Compound  Symmetry  Theory  Result
Cl3In  P63/mmc, No. 194  rev-vdW-DF2  unit cell volume 240.6 Å³; number of formula units Z 2; volume per atom 30.08 Å³
Ni4SiZn3  Im-3m, No. 229  DFT-r2SCAN  volume of the conventional unit cell (16 atoms) 181.6 Å³; volume per atom 11.35 Å³
C5H3Br2N  Fmm2, No. 42  r2SCAN+D3(BJ)  unit-cell volume 633.1 Å³; number of formula units Z 4; volume per atom 14.39 Å³
AlAsInP  R3m, No. 160  MACE-MPA-0 (machine-learned potential)  conventional cell volume (hexagonal axes, 12 atoms) 296.9 Å³
LaMoN3  Pmc21, No. 26  DFT-PBEsol  unit-cell volume (Z = 2) 127.8 Å³
LaAg3Al2  Cmmm  PET-MAD-S 1.6 (machine-learned potential)  volume of the unit cell 240.1 Å³; number of formula units Z 2
AsNiSb  P21/c, No. 14  PET-OMAD-S (machine-learned potential)  unit cell volume (12 atoms) 219.8 Å³; volume per atom 18.32 Å³
Ba2CrFeO5  Pmc21, No. 26  r2SCAN+U  unit cell volume 560.9 Å³; number of atoms in the cell 36
BaS  P63/mmc, No. 194  PET-OMat-S (machine-learned potential)  cell volume (Z = 2) 135.4 Å³
Al2TaNbO8  P2  MACE-MPA-0+D3(BJ) (machine-learned potential)  cell volume 122.6 Å³; number of atoms in the cell 12; volume per atom 10.22 Å³
Ir2Y3Zn  P4/mmm, No. 123  MACE-MPA-0 (machine-learned potential)  conventional cell volume (Z = 1) 126.3 Å³
Fe2SiSn  P-6m2, No. 187  DFT-PBEsol  unit-cell volume 174.5 Å³; number of formula units Z 3
BaBiZr  I4/mmm, No. 139  DFT-r2SCAN  conventional cell volume 456.6 Å³; number of formula units Z 4
AgAs2NiSr  I-4m2, No. 119  MACE-MPA-0 (machine-learned potential)  unit cell volume (Z = 2) 203.5 Å³
C9Si7  Pm  DFT-PBEsol  unit-cell volume (16 atoms) 159.7 Å³
Mo2NbNi  R-3m, No. 166  DFT-PBEsol  volume of the conventional unit cell (hexagonal axes, Z = 3) 178.8 Å³